{"compound": "Li2PbNiO4", "space_group": "Imma", "method": "r²SCAN+U", "energy above the convex hull [meV/atom]": 20, "theoretical density [g/cm^3]": 6.84, "DFT+SOC formation energy [eV/atom]": -1.501}
{"compound": "CaFe2NpO6", "space_group": "P1", "method": "r²SCAN+U", "energy above the convex hull [meV/atom]": 178, "theoretical density [g/cm^3]": 6.31}
{"compound": "Cs2Sc2PaSe6", "space_group": "C2/m", "method": "r²SCAN+rVV10", "energy above the convex hull [meV/atom]": 2, "energy of cohesion [eV/atom]": 4.83, "theoretical density [g/cm^3]": 4.95, "DFT+SOC formation energy [eV/atom]": -1.825}
{"compound": "Rb3Sc3ZrSe8", "space_group": "R-3m", "method": "r²SCAN+rVV10", "energy above the convex hull [meV/atom]": 1, "energy of cohesion [eV/atom]": 4.67, "theoretical density [g/cm^3]": 4.34}